- Ba2Cd2In in Immm: DFT-PBEsol electrical resistivity at 300 K 90.2 uOhm cm
- Ca2AgN in P-1, #2: DFT-PBEsol electrical resistivity at 300 K 32.0 uOhm cm
- gold diantimonide in Pa-3, #205: DFT-r2SCAN electrical resistivity at 300 K 20.0 uOhm cm
- YRhAuCu in Pmmm, #47, lattice parameters set to YRhAuAg values: DFT-r2SCAN electrical resistivity at 300 K 11.0 uOhm cm
- LaIrAs in I4_1md, #109: PBEsol + spin-orbit coupling electrical resistivity at 300 K 130.0 uOhm cm
- Sc4PS4 in I4/m, #87: DFT-r2SCAN electrical resistivity at 300 K 33.9 uOhm cm
- TiHfSb in I4mm, #107, lattice parameters set to TiNbSb values: DFT-r2SCAN electrical resistivity at 300 K 42.8 uOhm cm
- CaZnAl6 in P4/mmm: DFT-r2SCAN electrical resistivity at 300 K 27.2 uOhm cm
- Sc3Ru2Cu in Cmmm, #65: DFT-r2SCAN electrical resistivity at 300 K 9.6 uOhm cm
- Hf2Zn in I4/mmm, #139: DFT-r2SCAN electrical resistivity at 300 K 31.0 uOhm cm
- W2TiC3 in Cm, #8: DFT-PBEsol electrical resistivity at 300 K 61.4 uOhm cm
- Mo2C in P-31m: DFT-r2SCAN electrical resistivity at 300 K 49.0 uOhm cm [observed: Mo2C (hexagonal, P63/mmc): resistivity = 57 μΩ cm]
- BaZnGa6 in P4/mmm, #123: DFT-r2SCAN electrical resistivity at 300 K 20.0 uOhm cm
- V3Mo3Al2C4 in P3m1, #156: DFT-r2SCAN electrical resistivity at 300 K 72.2 uOhm cm
- YCoAl2 in Cmcm, #63: DFT-r2SCAN electrical resistivity at 300 K 36.8 uOhm cm
- FeNi3 in Pmmn, #59: DFT-PBEsol electrical resistivity at 300 K 2.7 uOhm cm
- antiperovskite La3PbC: PBEsol + spin-orbit coupling electrical resistivity at 300 K 120.0 uOhm cm
- ZrCu2Zn in Fm-3m, #225: DFT-r2SCAN electrical resistivity at 300 K 20.0 uOhm cm
- BaPd2Au in R-3m, #166: DFT-PBEsol electrical resistivity at 300 K 9.3 uOhm cm
- CaCuAsN in P4/nmm, #129: DFT-PBEsol electrical resistivity at 300 K 15.9 uOhm cm
- SrSnP in P4/nmm, #129: PBEsol + spin-orbit coupling electrical resistivity at 300 K 36.0 uOhm cm
- TiRuAuSn in I-4m2, #119: DFT-PBEsol (remark: doubtful) electrical resistivity at 300 K 192.2 uOhm cm
- CoPdSn2 in P-3m1, #164, lattice parameters set to CoCuSn2 values: DFT-PBEsol electrical resistivity at 300 K 7.9 uOhm cm
- Ir9Si5 in P-3m1, #164: DFT-r2SCAN electrical resistivity at 300 K 14.2 uOhm cm
- Hf2LiGa in Fm-3m, #225: DFT-r2SCAN electrical resistivity at 300 K 27.6 uOhm cm
- Fe5Ge in P-3m1, #164: DFT-PBEsol electrical resistivity at 300 K 26.0 uOhm cm
- MgScHf in I4mm, #107: DFT-PBEsol electrical resistivity at 300 K 37.0 uOhm cm
- ZrPtPd2 in P4/mmm: DFT-r2SCAN electrical resistivity at 300 K 13.8 uOhm cm
- ruthenium in P6_3/mmc, #194: DFT-r2SCAN electrical resistivity at 300 K 15.0 uOhm cm [observed: Ru (hcp, P63/mmc): resistivity = 7.2 μΩ cm (273 K)]
- La2Ru3RhSi4 in P-4m2, #115: DFT-r2SCAN electrical resistivity at 300 K 23.0 uOhm cm
- Mo3TiC2Ge2 in P3m1, #156: DFT-PBEsol electrical resistivity at 300 K 32.3 uOhm cm
- Ta2WV in P4/mmm: DFT-r2SCAN electrical resistivity at 300 K 13.8 uOhm cm